Calculations on AlTi2TaN4 (aluminum titanium tantalum nitride) [No. 194] with GGA-PBEsol yield a volume of the unit cell (16 atoms) of 150.2 Å³.
Calculations on hexagonal vanadium diboride with GGA-PBE yield a cell volume (3 atoms) of 23.67 Å³.